| Compound | Symmetry | Functional | Remark | Piezoelectric coefficient e31 [C/m²] | Piezoelectric coefficient e32 [C/m²] | Piezoelectric coefficient e33 [C/m²] | Piezoelectric coefficient e35 [C/m²] |
|---|---|---|---|---|---|---|---|
| MnInTeO6 | Pc | r2SCAN+U and HSE06 | signs depend on the cell's orientation | -0.70 | -0.70 | 0.68 | 0.10 |